Computed values

- trigonal La2SrTe3 [P-3m1]: r2SCAN+rVV10 reflectance (450 nm) 16 %, reflectance (550 nm) 15 %, reflectance (633 nm) 19 %, reflectance (650 nm) 19 %
- orthorhombic AlGaNiFe [Pmmm]: DFT-r2SCAN reflectance (450 nm) 46 %, reflectance (550 nm) 53 %, reflectance (633 nm) 59 %, reflectance (650 nm) 60 %
- cubic Ag7Pd [Fm-3m]: DFT-r2SCAN reflectance (450 nm) 66 %, reflectance (550 nm) 74 %, reflectance (633 nm) 79 %, reflectance (650 nm) 80 %
- rhombohedral SnInPd4Mg2 [R-3m]: DFT-r2SCAN reflectance (450 nm) 24 %, reflectance (550 nm) 50 %, reflectance (633 nm) 78 %, reflectance (650 nm) 82 %
- hexagonal Rh6ScSiP3 [P-6]: DFT-r2SCAN reflectance (450 nm) 47 %, reflectance (550 nm) 52 %, reflectance (633 nm) 49 %, reflectance (650 nm) 50 %
- tetragonal Sn2InPd9 [P4/mmm]: DFT-r2SCAN reflectance (450 nm) 62 %, reflectance (550 nm) 66 %, reflectance (633 nm) 68 %, reflectance (650 nm) 67 %
- Ba2Au3Zn4Bi [P-4m2]: DFT-r2SCAN reflectance (450 nm) 55 %, reflectance (550 nm) 60 %, reflectance (633 nm) 58 %, reflectance (650 nm) 58 %
- SrZr3N4 [P63/mmc]: DFT-r2SCAN reflectance (450 nm) 14 %, reflectance (550 nm) 27 %, reflectance (633 nm) 83 %, reflectance (650 nm) 84 %
- trigonal BiCd2KCsSb [P3m1]: r2SCAN+rVV10 reflectance (450 nm) 43 %, reflectance (550 nm) 38 %, reflectance (633 nm) 36 %, reflectance (650 nm) 35 %
- hexagonal InCu3Ni2 [P6/mmm]: DFT-r2SCAN reflectance (450 nm) 55 %, reflectance (550 nm) 51 %, reflectance (633 nm) 52 %, reflectance (650 nm) 53 %
- LaCu2Al3 [Cmcm]: DFT-r2SCAN reflectance (450 nm) 57 %, reflectance (550 nm) 56 %, reflectance (633 nm) 59 %, reflectance (650 nm) 59 %
- hexagonal Pt8LaBaB2 [P6/mmm]: DFT-r2SCAN reflectance (450 nm) 52 %, reflectance (550 nm) 53 %, reflectance (633 nm) 53 %, reflectance (650 nm) 53 %